DFT results

| formula | symmetry | method | free path beyond which half of the heat is carried at 300 K by the Boltzmann equation in r2SCAN [nm] | share of the heat-carrying phonons' scattering that is by four-phonon collisions at 300 K by the Boltzmann equation in r2SCAN [%] |
|---|---|---|---|---|
| AsIn<sub>8</sub>Sb<sub>7</sub> | F-43m | r2SCAN meta-GGA | 279.5 | 17.0 |
| Ca<sub>2</sub>MnO<sub>6</sub>Ti | P2<sub>1</sub>/c | r2SCAN meta-GGA | 27.4 | 7.1 |